| Formula | Space group | Theory | Result |
|---|---|---|---|
| InVS2Se2 | P-6m2, no. 187 | PBE+D3(BJ) | unit cell volume 120.2 Å³; number of formula units Z 1 |
| In2GaSn3 | I-4m2 | PET-OMAD-S (machine-learned potential) | unit cell volume (12 atoms) 302.4 Å³; volume per atom 25.20 Å³ |
| InAl5N6 | R3, no. 146 | r²SCAN | unit cell volume (hexagonal axes) 401.7 Å³; number of atoms in the cell 36 |
| PdNiSi | P4/nmm, no. 129 | r²SCAN | unit cell volume (6 atoms) 75.40 Å³; volume per atom 12.57 Å³ |
| SnPbSi6 | R3m, no. 160 | revPBE | unit cell volume (hexagonal axes, 24 atoms) 592.9 Å³; volume per atom 24.70 Å³ |
| RuCoNiAl6 | P3m1 | GGA-PBEsol | unit cell volume 138.0 Å³; number of atoms in the cell 9 |
| breithauptite (NiSb) | P63/mmc | LDA | unit cell volume (4 atoms) 65.08 Å³ |
| Co2Al2Si | P-3m1 | r²SCAN | unit cell volume (Z = 1) 63.35 Å³ |
| TiVO4 | P2_12_12_1, no. 19 | SevenNet-0 (machine-learned potential) | unit cell volume (Z = 4) 263.4 Å³ |
| (NH4)4Rb4NaCd6InF24 | P-1 | r2SCAN+rVV10 | unit cell volume 663.0 Å³; number of atoms in the cell 56; volume per atom 11.84 Å³ |
| LaYbSe3 | Cmcm | r2SCAN+rVV10 | unit cell volume 535.0 Å³; number of formula units Z 4 |
| GaBP2 | Pmc21 | r²SCAN | unit cell volume 124.9 Å³; number of formula units Z 2 |
| cadmium metastannate | R32, no. 155 | GGA-PBEsol | unit cell volume (hexagonal axes, 30 atoms) 388.9 Å³; volume per atom 12.96 Å³ |
| Pb2Bi2Po5 | P-3m1 | r2SCAN+rVV10 | unit cell volume 330.7 Å³; number of formula units Z 1 |
| RbCsAuBi | Ama2, no. 40 | r2SCAN+D3(BJ)-ATM | unit cell volume (16 atoms) 657.0 Å³ |
| ordered Al0.5Ga0.5As0.5P0.5 | Pmm2, no. 25 | GFN1-xTB (tight binding) | unit cell volume (8 atoms) 177.5 Å³ |
| BaCdAsF | P4/nmm, no. 129 | r²SCAN | unit cell volume (8 atoms) 187.6 Å³ |
| W6GaAl | Pm-3, no. 200 | MACE-MPA-0 (machine-learned potential) | unit cell volume 124.3 Å³; number of formula units Z 1 |
| Sr2NiAgSi6 | Amm2 | GGA-PBEsol | unit cell volume (Z = 2) 359.4 Å³ |
| ScAl2Si2 | P-3m1 | GGA-PBEsol | unit cell volume (Z = 1) 90.55 Å³ |
| GaAlNBi | Pmn2_1, no. 31 | optB88-vdW | unit cell volume (Z = 2) 166.3 Å³; volume per atom 20.79 Å³ |
| Pd3Pt2Ni3 | R3m, no. 160 | r²SCAN | unit cell volume (hexagonal axes, 24 atoms) 329.8 Å³; volume per atom 13.74 Å³ |
| cesium tetrabromomercurate | P2_1, no. 4 | LDA | unit cell volume (Z = 2) 508.6 Å³; volume per atom 36.33 Å³ |
| CsPm(SeO4)2 | P-3, no. 147 | r²SCAN | unit cell volume (Z = 1) 239.6 Å³ |
| Pd2In3 | P-3m1 | BEEF-vdW | unit cell volume (5 atoms) 106.7 Å³ |
| Ni2CuIn | Pmmn | r²SCAN | unit cell volume (8 atoms) 103.7 Å³ |
| C4H5NO3 | P2_12_12_1, no. 19 | r2SCAN+rVV10 | unit cell volume (52 atoms) 459.7 Å³ |
| TiRhSn | P6_3/mmc, no. 194 | PET-OMAD-S (machine-learned potential) | unit cell volume 98.18 Å³; number of formula units Z 2; volume per atom 16.36 Å³ |
| Mg7Ta | Fm-3m, no. 225 | MACE-MPA-0 (machine-learned potential) | unit cell volume (Z = 4) 673.4 Å³ |
| Hg2STe | R3m, no. 160 | Stillinger-Weber (force field) | unit cell volume (hexagonal axes) 348.2 Å³; number of formula units Z 3 |
| CsMgAlF6 | Imma, no. 74 | r2SCAN+rVV10 | unit cell volume (36 atoms) 500.8 Å³; volume per atom 13.91 Å³ |
| BaAu2AgGa | I-4m2 | r²SCAN | unit cell volume 238.9 Å³; number of atoms in the cell 10 |